Simulation summary

We ran r²SCAN on Sc$_{4}$Cu$_{3}$Ba$_{3}$O$_{12}$ (I4/mcm, no. 140) and found that its total magnetic moment is 3.00 μB/formula unit.

When Sn$_{3}$NiLu$_{2}$ (P6$_{3}$/mmc, no. 194) is calculated with GGA-PBE, the total magnetic moment is 0.00 μB/formula unit.

When zirconia (ZrO$_{2}$) (P4$_{2}$/nmc, no. 137) is calculated with HSE, the total magnetic moment is 0.00 μB/formula unit.

When CoIrRu (P3m1, no. 156) is calculated with GGA-PBEsol (remark: doubtful; another spin order may be lower), the total magnetic moment is 1.26 μB/formula unit.

We ran r2SCAN+rVV10 on Np$_{3}$LiK$_{2}$S$_{8}$ (P1, no. 1) and found that its total magnetic moment is 8.00 μB/formula unit.

When Sc3Zr3C2S4 (R3m) is calculated with r²SCAN, the total magnetic moment is 0.00 μB/formula unit.

When tetragonal AgI (P4/nmm) is calculated with HSE06+D3, the total magnetic moment is 0.00 μB/formula unit.

We ran r²SCAN on MnSr$_{2}$NaH$_{6}$ (Fm$\bar{3}$m, no. 225) and found that its total magnetic moment is 0.00 μB/formula unit.

When PdCo$_{3}$Fe$_{4}$ (I4/mmm, no. 139) is calculated with BEEF-vdW (remark: another spin order may be lower), the total magnetic moment is 16.31 μB/formula unit.

We ran r2SCAN+U on cesium superoxide (CsO$_{2}$) (Immm, no. 71) and found that its total magnetic moment is 1.00 μB/formula unit.

We ran r²SCAN on Zr$_{5}$CN$_{4}$ (I4/m, no. 87) and found that its total magnetic moment is 0.00 μB/formula unit.

We ran GGA-PBEsol on Ti5Ge3 (P63/mcm) and found that its total magnetic moment is 0.00 μB/formula unit.